Computed values

Crystal, Space group, Functional, Result
ScGa2Al3, No. 115, PBEsol, cell volume (6 atoms) 106.4 Å³; volume per atom 17.74 Å³
Zr2HfN3, No. 164, PBE, cell volume 71.90 Å³; number of formula units Z 1
PbGe3Si, No. 44, HSE06, cell volume (20 atoms) 507.9 Å³
Fe4InGaN2, No. 187, BEEF-vdW, cell volume 92.94 Å³; number of formula units Z 1; volume per atom 11.62 Å³
Cu2ZnSiS2Se2, P1, PET-MAD-S 1.6+D3(BJ) (machine-learned potential), cell volume (Z = 1) 152.7 Å³
Si2BAsO8, No. 81, r2SCAN, cell volume 153.6 Å³; number of atoms in the cell 12
As2Te2Se, Immm, MACE-MPA-0 (machine-learned potential), cell volume (10 atoms) 270.5 Å³
InAlSb2, No. 156, LDA, cell volume 123.8 Å³; number of formula units Z 1
NaPuO3, Pnma, r²SCAN+U, cell volume (20 atoms) 274.4 Å³
Ca2ZnO2I2, No. 12, r2SCAN, cell volume (Z = 2) 326.7 Å³; volume per atom 23.33 Å³
KAgPuS3, No. 63, r²SCAN+rVV10, cell volume 584.2 Å³; number of formula units Z 4
sphalerite (zinc monosulfide), -, LDA, cell volume 151.6 Å³; number of formula units Z 4
rock-salt indium mononitride, No. 225, PBEsol, cell volume 100.6 Å³; number of formula units Z 4
CuGeNO, Pmmn, PBEsol, cell volume 82.02 Å³; number of atoms in the cell 8
PbHgF6, No. 148, r2SCAN, cell volume (hexagonal axes) 385.7 Å³; number of atoms in the cell 24
Fe5Pt4Ni, No. 123, PET-OMat-S (machine-learned potential), cell volume (Z = 1) 128.8 Å³